Simulation summary

Formula; Symmetry; Case; Theory; Remark; ω_max(Γ) [cm⁻¹]
monoclinic Mo₈Al; No. 12; -; SevenNet-0 (machine-learned potential); without LO-TO splitting; 233
Ta3W2Mo; P4/mmm; -; EAM (force field); without LO-TO splitting; 203
Nb2VRh; P4/mmm; -; optPBE-vdW; without LO-TO splitting; 266
tetragonal Cs₂GeCl₅Br; No. 107; -; DFT-r2SCAN; without LO-TO splitting; 297
Ba2SrCaS4; P2/m; -; PET-MAD-S 1.6+D3(BJ) (machine-learned potential); without LO-TO splitting; 257
orthorhombic TiCo₃CuAl; No. 38; -; MACE-MPA-0 (machine-learned potential); without LO-TO splitting; 340
orthorhombic BaSrSi; No. 62; -; DFT-r2SCAN; without LO-TO splitting; 222
Pt3Sn4; C2/m; -; PET-OMat-S (machine-learned potential); without LO-TO splitting; 189
NaSrCrF6; P21/c; -; r²SCAN+U; without LO-TO splitting; 624
orthorhombic GaTaO₄ (gallium tantalate); No. 65; -; DFT (LDA); without LO-TO splitting; 843
orthorhombic Ti₃Co₂Si₃; No. 63; -; PET-OMat-S (machine-learned potential); without LO-TO splitting; 473
orthorhombic ZnAlCrS₄; No. 74; -; DFT-r2SCAN; without LO-TO splitting; 422
BeZnSnSiP4; I-4; on the lattice of BeCdSnSiP4; DFT-r2SCAN; without LO-TO splitting; 491
orthorhombic Tl₃VO₄ (thallium(I) orthovanadate); No. 44; -; DFT-r2SCAN; without LO-TO splitting; 833
hexagonal MoN₂ (molybdenum dinitride); No. 194; uniaxial [112̄0] strain of -1.2%; DFT-PBEsol; without LO-TO splitting; 1143
orthorhombic ZnHgSTe; No. 25; -; PET-OMAD-S (machine-learned potential); without LO-TO splitting; 271